DFT results

At the MACE-MPA-0 (machine-learned potential) level, orthorhombic AlTi₂Ru₆Nb₃ (space group Immm, No. 71) shows a volume of the unit cell of 362.0 Å³ and a number of formula units Z of 2.
At the r²SCAN+rVV10 level, orthorhombic AgTbAs₂ (space group Pnma, No. 62) shows a volume of the unit cell (Z = 4) of 325.3 Å³ and a volume per atom of 20.33 Å³.
At the r²SCAN level, Heusler InAg₂La shows a volume of the unit cell (Z = 4) of 373.4 Å³.
At the r²SCAN+rVV10 level, rhombohedral TiHf₂Te₆ (space group R3̄, No. 148) shows a volume of the unit cell (hexagonal axes) of 801.6 Å³ and a number of formula units Z of 3.
According to MACE-MPA-0 (machine-learned potential), tetragonal Al₃Co₂Mg (space group P4/mmm, No. 123) has a volume of the unit cell of 83.03 Å³ and a number of atoms in the cell of 6.
At the rSCAN level, NaCl-type NaBr shows a volume of the unit cell (Z = 4) of 210.1 Å³.
According to SOGGA, CaSc2Pt3 (space group P4/mmm) has a volume of the unit cell of 109.7 Å³ and a number of formula units Z of 1.
At the r²SCAN level, tetragonal Y₂O₆S (space group I4̄2m, No. 121) shows a volume of the unit cell of 228.2 Å³, a number of formula units Z of 2 and a volume per atom of 12.68 Å³.